Cs2CdVBr6 (Fm-3m); r2SCAN + SOC; μ_orb of V (spins ∥ c): -0.017 Bohr magnetons; orbital contribution to the V magnetic moment with spins oriented along the a axis: -0.016 Bohr magnetons
RhCoTi2 (#225); r2SCAN + SOC; orbital contribution to the Co magnetic moment with spins oriented along the a axis: 0.041 Bohr magnetons; orbital contribution to the Rh magnetic moment with spins oriented along the a axis: 0.012 Bohr magnetons
CuCo8Zr3 (#160); r2SCAN + SOC; μ_orb of Cu (spins ∥ c): 0.003 Bohr magnetons; orbital contribution to the Cu magnetic moment with spins oriented along the a axis: 0.003 Bohr magnetons
AlZnNiCo (#216); r2SCAN + SOC; μ_orb of Co (spins ∥ c): 0.039 Bohr magnetons; μ_orb of Ni (spins ∥ c): 0.004 Bohr magnetons; orbital contribution to the Co magnetic moment with spins oriented along the a axis: 0.044 Bohr magnetons; orbital contribution to the Ni magnetic moment with spins oriented along the a axis: -0.002 Bohr magnetons
NiV6Ge (#200); r2SCAN + SOC; orbital contribution to the V magnetic moment with spins oriented along the a axis: -0.005 Bohr magnetons; orbital contribution to the Ni magnetic moment with spins oriented along the a axis: 0.021 Bohr magnetons
Co2LaGe2 (#139); r2SCAN + SOC; μ_orb of Co (spins ∥ [1 −1 0]): 0.071 Bohr magnetons; μ_orb of Co (spins ∥ [110]): 0.055 Bohr magnetons
SnNiAgS4 (#74); r2SCAN + SOC; orbital magnetic moment of silver with spins along the b axis: 0.005 Bohr magnetons; orbital magnetic moment of nickel with spins along the b axis: 0.045 Bohr magnetons
CuMnS2 (I-42d); r2SCAN + SOC; μ_orb of Cu (spins ∥ c): 0.025 Bohr magnetons; orbital contribution to the Cu magnetic moment with spins oriented along the a axis: 0.025 Bohr magnetons
FeCu2YSr2O7 (#46); r2SCAN + SOC; μ_orb of Cu (spins ∥ c): 0.020 Bohr magnetons; μ_orb of Fe (spins ∥ c): 0.013 Bohr magnetons; orbital magnetic moment of copper with spins along the b axis: 0.020 Bohr magnetons; orbital magnetic moment of iron with spins along the b axis: 0.012 Bohr magnetons
PtCoFeTa (#47); r2SCAN + SOC; orbital magnetic moment of tantalum with spins along the b axis: -0.034 Bohr magnetons; orbital magnetic moment of iron with spins along the b axis: 0.070 Bohr magnetons; orbital contribution to the Ta magnetic moment with spins oriented along the a axis: -0.040 Bohr magnetons
RuCo2Nb (#123); r2SCAN + SOC; μ_orb of Co (spins ∥ c): 0.069 Bohr magnetons; orbital contribution to the Co magnetic moment with spins oriented along the a axis: 0.065 Bohr magnetons
Mn2TiHf (#123); r2SCAN + SOC; μ_orb of Ti (spins ∥ c): -0.001 Bohr magnetons; μ_orb of Mn (spins ∥ c): -0.033 Bohr magnetons; orbital contribution to the Mn magnetic moment with spins oriented along the a axis: -0.017 Bohr magnetons
ZnCrHf2 (#123); r2SCAN + SOC; μ_orb of Cr (spins ∥ c): -0.090 Bohr magnetons; orbital contribution to the Cr magnetic moment with spins oriented along the a axis: -0.072 Bohr magnetons
RuNi4Nb (#216); r2SCAN + SOC; orbital contribution to the Ni magnetic moment with spins oriented along the a axis: 0.022 Bohr magnetons; orbital contribution to the Ru magnetic moment with spins oriented along the a axis: 0.024 Bohr magnetons
V3NiAu (I4mm); r2SCAN + SOC; μ_orb of Ni (spins ∥ c): 0.010 Bohr magnetons; μ_orb of Ni (spins ∥ [110]): 0.008 Bohr magnetons
V4TiMnO12 (#5); r2SCAN + SOC; local orbital moment on Mn with [1 0 0.77] as the spin quantisation axis: -0.003 Bohr magnetons; local orbital moment on Mn with [−0.06 0 1] as the spin quantisation axis: -0.003 Bohr magnetons